Computed values

At the LDA level, potassium thallium indium oxide (K3Tl2InO6) (space group C2/m, No. 12) (remark: doubtful: it includes the strain energy of another functional's geometry) shows a formation enthalpy of -1.56 eV atom⁻¹.

According to revPBE+D3, violet tungsten oxide (space group P2/m, No. 10) has a formation enthalpy of -1.98 eV atom⁻¹. In experiments on W18O49 (P2/m), the formation enthalpy is -13800 kJ/mol (monoclinic).